According to GLLB-SC, Pb2CO3I2 (P2_1/c) has a calculated Eg,dir − Eg (GLLB-SC) of 0.04 eV.